Calculated properties

HSE06 gives Ta<sub>2</sub>V<sub>2</sub>AlSn (space group C2/m) a cell volume of 194.9 Å³ and a number of atoms in the cell of 12.